r2SCAN meta-GGA run on Hf₂TiZn₃ [P4/mmm, no. 123] finished: average Bader volume of Hf = 16.6 Å3, average Bader volume of Ti = 12.2 Å3, average Bader volume of Zn = 18.5 Å3
r2SCAN+rVV10 run on TaPdSe₅ [Cmcm, no. 63] finished: average Bader volume of Pd = 15.6 Å3, average Bader volume of Ta = 12.5 Å3, average Bader volume of Se = 26.0 Å3